{"formula": "SrRhZn", "sg": "Pnma", "xc": "PET-OMat-S (machine-learned potential)", "unit-cell volume [Å³]": 260.5, "number of atoms in the cell": 12}
{"formula": "La2Pd6P", "sg": "R-3m", "xc": "MACE-MPA-0 (machine-learned potential)", "unit-cell volume (hexagonal axes, 27 atoms) [Å³]": 508.2}
{"formula": "Sc2MgPd3", "sg": "P4/mmm", "xc": "r²SCAN", "unit-cell volume [Å³]": 103.3, "number of atoms in the cell": 6}
{"formula": "Zr4Ru", "sg": "I4/m", "xc": "r²SCAN", "unit-cell volume (10 atoms) [Å³]": 207.3}
{"formula": "ScCo4As2", "sg": "P42/mnm", "xc": "r²SCAN", "unit-cell volume (14 atoms) [Å³]": 187.3}
{"formula": "In2AlN3", "sg": "P-3m1", "xc": "vdW-DF-cx", "unit-cell volume (Z = 1) [Å³]": 68.62, "volume per atom [Å³]": 11.44}
{"formula": "Hf2ZrSiSe8", "sg": "Amm2", "xc": "PBE+D3(BJ)", "unit-cell volume (24 atoms) [Å³]": 593.4, "volume per atom [Å³]": 24.73}
{"formula": "ScIrTe", "sg": "Pnma", "xc": "r2SCAN+rVV10", "unit-cell volume [Å³]": 234.7, "number of atoms in the cell": 12}
{"formula": "Ba3SrGe2O8", "sg": "Amm2", "xc": "GGA-PBEsol", "unit-cell volume [Å³]": 398.1, "number of formula units Z": 2}
{"formula": "InAuSb2", "sg": "R3m", "xc": "PET-OMat-S (machine-learned potential)", "unit-cell volume (hexagonal axes, Z = 3) [Å³]": 395.4, "volume per atom [Å³]": 32.95}
{"formula": "LaMn2B6", "sg": "Immm", "xc": "r²SCAN", "unit-cell volume (18 atoms) [Å³]": 174.1, "volume per atom [Å³]": 9.670}
{"formula": "SrCa2F7", "sg": "Cm", "xc": "r²SCAN", "unit-cell volume (Z = 2) [Å³]": 267.0}
{"formula": "CaAuZnSi2", "sg": "I-4m2", "xc": "r²SCAN", "unit-cell volume (10 atoms) [Å³]": 181.6}
{"formula": "Rb2GeF6", "sg": "P4/mmm", "xc": "r²SCAN", "unit-cell volume [Å³]": 149.6, "number of atoms in the cell": 9, "volume per atom [Å³]": 16.62}
{"formula": "Ag2TaNbO6", "sg": "R-3", "xc": "SevenNet-0 (machine-learned potential)", "unit-cell volume (hexagonal axes) [Å³]": 377.1, "number of formula units Z": 3, "volume per atom [Å³]": 12.57}
{"formula": "AgNbSe3", "sg": "Cmcm", "xc": "r²SCAN", "unit-cell volume (20 atoms) [Å³]": 428.0}